[DFT-r2SCAN] cubic perovskite CsYbF3 in Pm-3m, (111) surface, ending in Yb over CsF3 and, on the other side, ending in CsF3 over Yb: mean direction-averaged surface stress (tensile positive) = 0.5 N/m